Q: What does r²SCAN+SOC give for Sn$_{2}$Ge$_{9}$C [P3m1]?
A: The unit-cell volume is 276.1 Å³ and the number of formula units Z is 1.

Task: estimate the r²SCAN+rVV10 result for In$_{2}$Te$_{2}$S [Cc].
Answer: unit-cell volume 659.2 Å³, number of atoms in the cell 20 and volume per atom 32.96 Å³

Task: estimate the r2SCAN result for HfZr$_{3}$O$_{8}$ [Amm2].
Answer: unit-cell volume (24 atoms) 269.1 Å³ and volume per atom 11.21 Å³

Task: estimate the r²SCAN+rVV10 result for Pt$_{2}$Ge$_{3}$ [Pnma].
Answer: unit-cell volume (20 atoms) 348.4 Å³

Task: estimate the r2SCAN result for BaSr$_{2}$CaSn$_{2}$Ti$_{2}$O$_{12}$ [R3m].
Answer: unit-cell volume (hexagonal axes, 60 atoms) 770.4 Å³

Q: What does r2SCAN give for SrTiInSi$_{2}$ [P4/nmm]?
A: The unit-cell volume (10 atoms) is 221.1 Å³.

Task: estimate the AM05 result for LiTiPdGa [F-43m].
Answer: unit-cell volume (16 atoms) 222.5 Å³

Task: estimate the r2SCAN result for CsK$_{2}$LiGe$_{2}$Si$_{2}$ [Pnma].
Answer: unit-cell volume (32 atoms) 991.0 Å³